Computed values

AuAlSiSe4 [I-4] by DFT (r2SCAN) -> conventional cell volume (Z = 2) 339.5 Å³
BiZnAlSe4 [P4/nnc] by r2SCAN+rVV10 -> unit cell volume (Z = 4) 694.4 Å³